Calculated properties

Crystal  Space group  Theory  Result
WNa4Se4S  P-1, triclinic  r2SCAN meta-GGA  unit-cell volume 572.8 Å³; number of formula units Z 2
Mg7K  P-6m2, hexagonal  r2SCAN meta-GGA  unit-cell volume 210.7 Å³; number of formula units Z 1
NbWSe4  Pm  rVV10  unit-cell volume 131.8 Å³; number of atoms in the cell 6; volume per atom 21.96 Å³
Ni3Co  R-3m, rhombohedral  GGA-PBEsol  unit-cell volume (hexagonal axes) 124.3 Å³; number of atoms in the cell 12
MgAlTe2I  I-42d  r²SCAN+rVV10  unit-cell volume 1360 Å³; number of formula units Z 8; volume per atom 34.00 Å³
rock-salt CdTe  Fm-3m  HSE06 hybrid DFT  unit-cell volume (Z = 4) 224.1 Å³
RuMoNb6  I4/mmm, tetragonal  r2SCAN meta-GGA  unit-cell volume (Z = 2) 272.7 Å³
CuF3  C2/m  r²SCAN+D3(BJ)  unit-cell volume 192.2 Å³; number of formula units Z 4; volume per atom 12.01 Å³
GaPb  I-4m2, tetragonal  PET-MAD-S 1.6 (machine-learned potential)  unit-cell volume 103.8 Å³; number of atoms in the cell 4; volume per atom 25.95 Å³
PF4Cl  P4/nmm, tetragonal  GGA-PBE  unit-cell volume 211.8 Å³; number of formula units Z 2
Ni2NbZr  Pm, monoclinic  GGA-PBEsol  unit-cell volume (4 atoms) 60.56 Å³
VAg3Se4  P-43m, cubic  PET-OMat-S (machine-learned potential)  unit-cell volume (8 atoms) 240.8 Å³; volume per atom 30.10 Å³